Computed values

[r²SCAN] CdPbC4N4S4 in C2 (remark: doubtful: it relaxed to a cell whose proportions differ from the given one's by over 8%): electron effective mass = 1.25 electron masses
[r2SCAN+rVV10] Sn₃(SO₄)₂(SeO₄)₄ in P2₁/c, no. 14: electron effective mass = 0.56 electron masses
[r2SCAN+rVV10] K₃NbO₂S₂ in Fmm2, no. 42: electron effective mass = 1.60 electron masses
[PBEsol] Na₂BaSrB₂O₆ in Cm, no. 8, +1% biaxial strain in the (100) plane: electron effective mass = 0.51 electron masses